DFT results

Tl₄Rb₃Br₇ (Cmmm) / the Bethe-Salpeter equation (on r²SCAN's bands) / Bethe-Salpeter binding energy E_b of the first singlet exciton: 0.271 eV / splitting between the lowest singlet and the lowest bright exciton: 12 meV / energy of the first non-dark singlet exciton relative to the lowest singlet: 0.000 meV